Computed values

r2SCAN predicts that Be2Am2GeO7 in P-421m has a magnetization M of 1.00 μB/atom.
r2SCAN predicts that ZrCoAu in Cmcm has a magnetization M of 0.00 μB/atom.
r²SCAN+rVV10 gives BaCuAmSe3 in Cmcm a magnetization M of 1.00 μB/atom.
LDA predicts that CoB (cobalt monoboride) in P6_3/mmc (on the lattice of PtB) has a magnetization M of 0.00 μB/atom.
r2SCAN gives Zn3PtO5 in P6_3/mmc a magnetization M of 0.00 μB/atom.
r²SCAN+rVV10 predicts that LiRaN in Pnma has a magnetization M of 0.00 μB/atom.
r2SCAN predicts that LaCo2Ni3 in Pmma has a magnetization M of 0.71 μB/atom.
r2SCAN gives Hf2NbFe5B2 in P4/mbm a magnetization M of 0.11 μB/atom.